DFT results

r²SCAN+U gives Li$_4$CoTeO$_6$ (space group C2) a ρ of 4.61 g/cc and a formation energy with respect to competing phases of -23 meV/atom.
r²SCAN gives RbNbO$_3$ (rubidium niobate) (space group Pbcm) a ρ of 4.08 g/cc, a formation energy with respect to competing phases of 105 meV/atom and an atomisation energy per atom of 5.76 eV/atom.
r²SCAN predicts that Ti$_3$SbH$_2$ (space group P4$_2$/mmc) has a ρ of 5.94 g/cc, an atomisation energy per atom of 4.09 eV/atom and a density of states at the Fermi energy of 0.587 per eV per atom.
r²SCAN+rVV10 predicts that CsInBr$_3$ (space group P2$_1$/c) has a ρ of 4.39 g/cc, a formation energy with respect to competing phases of 21 meV/atom and an atomisation energy per atom of 2.99 eV/atom.